Simulation summary

[r²SCAN] AuSn alloyed with Pb at 2 of 10 Sn positions: (V_compound − V_elements)/V_elements = 2.43 %, enthalpy of formation = -0.176 eV/atom, E(compound) − E(competing phases) = -0.0072 eV/atom
[r²SCAN] Cu6Sn5:Au,Sb (5 Au_Cu per 12 Cu sites, 2 Sb_Sn per 10 Sn sites): (V_compound − V_elements)/V_elements = -3.85 %, enthalpy of formation = -0.0677 eV/atom, E(compound) − E(competing phases) = 0.0375 eV/atom
[r²SCAN] Cu5Sn4 with Pt on 3 of 15 Cu sites and In on 2 of 12 Sn sites: (V_compound − V_elements)/V_elements = -6.54 %, enthalpy of formation = -0.195 eV/atom, E(compound) − E(competing phases) = 0.011 eV/atom
[r²SCAN] Pt2Ga3:Au,Al (4 Au_Pt per 8 Pt sites, 2 Al_Ga per 12 Ga sites) (remark: it fails the test of stability): (V_compound − V_elements)/V_elements = -0.721 %, enthalpy of formation = -0.465 eV/atom, E(compound) − E(competing phases) = 0.062 eV/atom